Crystal; Space group; Theory; Hole polaron coupling constant α; Electron Fröhlich coupling constant
Mg₂SnSiP₄; I4̄; DFT (r2SCAN); 0.47; 0.36
wolframite-type GaTaO₄; P2/c; DFT (r2SCAN); 3.6; 2.2